First-principles data

With r²SCAN+rVV10, we obtain for non-crystalline Hf₁₂.₂La₉.₅Sr₉.₅Al₈.₃O₆₀.₆ (remark: a learned potential made the glass; this method failed its lab check; its conductivities tend to be low) a Allen-Feldman thermal conductivity (600 K) of 0.779 W/(m K). Calculations on amorphous Ta50Bi30Ti20 oxide with r²SCAN+rVV10 (remark: a learned potential made the glass; this method failed its lab check; its conductivities tend to be low) yield a Allen-Feldman thermal conductivity (100 K) of 0.330 W/(m K), a Allen-Feldman thermal conductivity (150 K) of 0.453 W/(m K), a Allen-Feldman thermal conductivity (200 K) of 0.546 W/(m K), a Allen-Feldman thermal conductivity (250 K) of 0.614 W/(m K), a Allen-Feldman thermal conductivity (400 K) of 0.729 W/(m K) and a Allen-Feldman thermal conductivity (500 K) of 0.766 W/(m K). With r²SCAN+rVV10, we obtain for non-crystalline Hf₁₉.₇Si₁₀Zr₃.₇O₆₆.₇ (remark: a learned potential made the glass; this method failed its lab check; its conductivities tend to be low) a Allen-Feldman thermal conductivity (600 K) of 0.838 W/(m K). With r²SCAN+rVV10, we obtain for non-crystalline SiN:H (40 at.% Si, 35 at.% N and 25 at.% H, density 2.564 g/cm³) (remark: a learned potential made the glass; this method failed its lab check; its conductivities tend to be low) a Allen-Feldman thermal conductivity (600 K) of 1.22 W/(m K). With r²SCAN+rVV10, we obtain for non-crystalline Si₂₃Ca₁₈.₁O₄₈.₃N₁₀.₆ (remark: a learned potential made the glass; this method failed its lab check; its conductivities tend to be low) a Allen-Feldman thermal conductivity (600 K) of 1.00 W/(m K). Calculations on amorphous Al67Zr27Nb6 oxide with r²SCAN+rVV10 (remark: a learned potential made the glass; this method failed its lab check; its conductivities tend to be low) yield a Allen-Feldman thermal conductivity (100 K) of 0.482 W/(m K), a Allen-Feldman thermal conductivity (150 K) of 0.735 W/(m K), a Allen-Feldman thermal conductivity (200 K) of 0.929 W/(m K), a Allen-Feldman thermal conductivity (250 K) of 1.07 W/(m K), a Allen-Feldman thermal conductivity (400 K) of 1.31 W/(m K) and a Allen-Feldman thermal conductivity (500 K) of 1.39 W/(m K). Calculations on non-crystalline AsTeSe (atomic ratio As:Te:Se = 31:50:19) with r²SCAN+rVV10 (remark: a learned potential made the glass; this method failed its lab check; its conductivities tend to be low) yield a Allen-Feldman thermal conductivity (600 K) of 0.133 W/(m K). Calculations on non-crystalline Al₁₉.₄Si₁₇.₂O₆₃.₄ with r²SCAN+rVV10 (remark: a learned potential made the glass; this method failed its lab check; its conductivities tend to be low) yield a Allen-Feldman thermal conductivity (100 K) of 0.479 W/(m K), a Allen-Feldman thermal conductivity (150 K) of 0.698 W/(m K), a Allen-Feldman thermal conductivity (200 K) of 0.857 W/(m K), a Allen-Feldman thermal conductivity (250 K) of 0.973 W/(m K), a Allen-Feldman thermal conductivity (400 K) of 1.17 W/(m K) and a Allen-Feldman thermal conductivity (500 K) of 1.24 W/(m K).